CuZrTiS4 (copper zirconium titanium sulfide) (space group #74) | r2SCAN meta-GGA | formation energy per atom: -1.45 eV/atom
W2AlC (tungsten aluminum carbide) (space group #194) | WC (remark: doubtful: it includes the strain energy of another functional's geometry) | formation energy per atom: -0.03 eV/atom